Simulation summary

Bi3Fe/a-Al2O3 interface; r2SCAN with HSE06 band edges (remark: a learned potential made the glass; doubtful); p-SBH: 4.026 eV